DFT results

With r²SCAN, we obtain for RhMgCa [#62] an ε″ (interband, 3 eV) of 8.8 and an ε″ (interband, 5 eV) of 3.3. With r2SCAN+rVV10, we obtain for hexagonal Cd(0001) deposited on aragonite-type LaBO3(101) a shortest nearest-neighbour distance across the interface of 2.46 angstrom and an interface dipole potential step ΔV of 1.09 eV. With r²SCAN, we obtain for PdGd [#63] a main component V_zz of the EFG tensor at Gd of -2.40 ×10²¹ V/m², a quadrupole asymmetry parameter for gadolinium of 0.45, a magnitude of the Gd quadrupole coupling constant of 73.7 MHz, a highest zero-field quadrupole resonance frequency of the Gd nuclei of 38.1 MHz, a main component V_zz of the EFG tensor at Pd of -4.77 ×10²¹ V/m² and a quadrupole asymmetry parameter for palladium of 0.77. Calculations on Sc4C2TeSe [P-6m2] with r²SCAN yield an electronic DOS at the Fermi energy of 0.19 per eV per atom. Calculations on CoYK2O4 [#6] with GGA-PBEsol yield a magnetic moment of 0.0 μ_B/atom. Calculations on Mg14NiFeO16 [Pmmm] with r2SCAN+U yield a density-of-states mass of conduction electrons of 20 m_0, a N_c at 300 K of 2.3e+21 cm^-3, a gap to the next-higher conduction band in the same spin channel of 0.03 eV, a hole DOS mass m_dh of 19 m_0, an effective density of states in the valence band at 300 K of 2e+21 cm^-3 and a splitting between the top valence band and the next same-spin band of 0.86 eV. Calculations on Fe2Sc2CP2 [#12] with r²SCAN yield a mean Bader charge on scandium atoms of 1.63 e, a mean Bader charge on iron atoms of 0.22 e, a mean Bader charge on carbon atoms of -1.47 e and a mean Bader charge on phosphorus atoms of -1.12 e. With HSE, we obtain for FeCoBrCl4 [#12] a maximum magnitude of the atomic-sphere moment μ(Fe) of 3.87 Bohr magnetons, a maximum magnitude of the atomic-sphere moment μ(Co) of 2.62 Bohr magnetons and a maximum magnitude of the atomic-sphere moment μ(Cl) of 0.20 Bohr magnetons.